Simulation summary

CsNa2GdBr6 (R3)
functional: r²SCAN+rVV10
nearest neighbours (Gd–Br): 2.84 Å
nearest neighbours (Na–Br): 2.89 Å
nearest neighbours (Cs–Br): 3.47 Å

LaFe3(BO3)4 (R32)
functional: r²SCAN+U
largest atomic moment: 4.03 μB
magnetisation: 0.00 T
lead of parallel spins over the best other order: -18 meV per magnetic atom